formula	symmetry	functional	remark	result
Tc2CaBaO6	#146	r²SCAN	-	magnetic moment per formula unit 0.00 μB
1T-MnSe2	P-3m1	vdW-DF-cx	-	net magnetic moment 2.98 μB per formula unit
Ru6GeSn	#166	GGA-PBEsol	another spin order may be lower	total spin moment 2.31 μB per formula unit
CuNi3Co4	#47	optB86b-vdW	another spin order may be lower	net moment 8.34 μB/formula unit
RbCsP3	#69	r²SCAN	-	total spin moment 0.00 μB per formula unit
Mg2BO4H	#33	r2SCAN+rVV10	-	total magnetic moment 0.00 μB/formula unit
RhCoLi2O4	#166	r2SCAN+rVV10	-	total spin moment 0.00 μB per formula unit
Al4Co3	#139	SOGGA	another spin order may be lower	total magnetic moment per formula unit 2.46 μ_B
Pu2O5	#15	r²SCAN	-	total spin moment 6.00 μB per formula unit
Bi3GeS6	#148	r2SCAN+rVV10	-	net moment per formula unit 0.00 μB
Ni3Pt	#65	GGA-PBE	-	magnetic moment 2.35 μB per formula unit
ThCr2Si2-type TlCo2Se2	I4/mmm	r²SCAN	-	net magnetic moment 0.00 μB per formula unit
AlPO4	#70	r2SCAN+rVV10	-	net magnetic moment 0.00 μB per formula unit
Ni5O8	#2	r2SCAN+U	the magnetic order is undecided	net moment per formula unit 4.00 μB
GaSiPN4	R-3	r²SCAN	-	total magnetic moment 0.00 μB/formula unit
La12Fe6Sn	Im-3	GGA-PBEsol	-	net magnetic moment 1.97 μB per formula unit
NbGe	#62	r²SCAN	-	total magnetic moment per formula unit 0.00 μB
IrSi	#221	r²SCAN	-	total spin moment 0.65 μB per formula unit
CuCoSe2	P63mc	r2SCAN+rVV10	-	net magnetic moment 0.00 μB per formula unit
InO	#139	HSEsol	-	total magnetic moment 0.00 μB/formula unit
Ga2HgO4	#227	r²SCAN	-	magnetic moment 0.00 μB/formula unit
NiCoLaP2	#119	LDA	-	total magnetic moment per formula unit 0.48 μ_B
Co2CeP2	#139	r²SCAN	doubtful; other calculations of this phase find no net moment	total spin moment per formula unit 1.51 μB
Tl2MnSiSe4	I-42m	HISS	-	magnetic moment 0.00 μB per formula unit
SnCl3	#146	r2SCAN+rVV10	-	net magnetic moment 0.00 μB per formula unit
Pb3FeO5H	#173	r2SCAN+U	-	total spin moment per formula unit 0.00 μB
IrLa2Cl2	#164	r²SCAN	-	total magnetic moment 0.00 μB/formula unit
Heusler SnFeCo2	-	HSE06	-	total magnetic moment per formula unit 6.00 μ_B
InNiGe	#129	r²SCAN	-	magnetic moment per formula unit 0.00 μB
ZnRhF6	R-3	LDA	-	total spin moment per formula unit 1.00 μB
Al2Mn2SiGe	#74	LDA	another spin order may be lower	total magnetic moment 3.64 μB/formula unit
Ta3Au2C2H2	#166	r²SCAN	-	total spin moment 0.00 μB per formula unit